GGA-PBEsol gives Ni₃V₂O₈ (space group #2) a conventional cell volume of 145.0 Å³ and a number of atoms in the cell of 13.
r2SCAN+U predicts that RbKMnBr5 (space group Pmmm) has a conventional cell volume (Z = 1) of 283.4 Å³.